Calculated properties

At the DFT (PBEsol) level, a (001)-oriented MoCoNi$_2$ surface in No. 63 (film 6.2 angstroms in thickness) shows an E$_{surf}$ of 2.61 J/m².
At the r2SCAN meta-GGA level, a (0001)-oriented La$_3$Mg$_3$Ni$_2$Zn surface in No. 189 (spin polarisation off) shows an E$_{surf}$ of 0.97 J/m².
According to r2SCAN+rVV10, a (100)-oriented C$_{20}$H$_{44}$Li$_2$N$_4$ surface in No. 2 (terminated by H (out of 3 H), with 2 H (out of 3 H) and CH beneath) has an E$_{surf}$ of 0.09 J/m².
At the r2SCAN meta-GGA level, a (110)-oriented Sr$_8$Al$_{12}$SbO$_{24}$I surface in No. 215 shows an E$_{surf}$ of 1.12 J/m².
According to r2SCAN meta-GGA, the (0001) surface of Y5Ir3 in P63/mcm (another cut) has an E$_{surf}$ of 1.01 J/m².
At the r2SCAN meta-GGA level, a (100)-oriented TlPaO$_3$ surface in No. 221 shows an E$_{surf}$ of 0.78 J/m².
According to r2SCAN meta-GGA, a (11-20)-oriented SrSnSi$_3$O$_9$ surface in No. 188 (SiO$_2$-terminated, with O beneath) has an E$_{surf}$ of 1.54 J/m².
According to r2SCAN meta-GGA, a (110)-oriented CdIn$_2$Br$_4$ surface in No. 55 has an E$_{surf}$ of 0.10 J/m².